Computed values

* hexagonal Zr3PdPt2In3 (P-62m): r2SCAN interband imaginary permittivity ε″ at 3 eV 15, interband imaginary permittivity ε″ at 5 eV 11
* orthorhombic Mg2Pt5Si (Pbam): HSE06 calculated VBM–CBM gap 0.0 eV
* Sc2Cu2Ge3 (Cmcm): r2SCAN E_form -0.6 eV per atom
* chalcopyrite AgAlSe2, vacant Al site, Δμ at the growth limit of lowest defect ΔHf: r²SCAN with HSE06 band edges defect formation energy of the +2 charge state for EF at the valence band edge 1.71 eV, defect formation energy of the -2 charge state for EF at the valence band edge 4.20 eV, defect formation energy of the -3 charge state for EF at the valence band edge 5.92 eV
* tetragonal Rb2HgSeBr6 (I4/mmm): HSE06 calculated smallest direct band-gap energy Eg,dir 1.87 eV, calculated E_gap with SO coupling 1.78 eV, calculated direct band gap with SOC 1.89 eV
* CoP3O9 (Pccn): HSE06 calculated VBM–CBM gap 3.3 eV
* beta-Si3N4 (P63/m), O at an interstitial site next to a vacant Si site: HSE06 (remark: v_Si–O_i can rearrange into a lower defect; v_Si can rearrange into a lower defect) binding energy Eb (Fermi energy at the valence band edge, isolated defects minus complex) 4.51 eV
* rhombohedral TiRuO3 (R-3), neutral C at an interstitial site, supercell size: 40 atoms, reference: pure elements: HSE06 (remark: doubtful: it includes the strain energy of another functional's geometry) defect formation enthalpy ΔHf 4.2 eV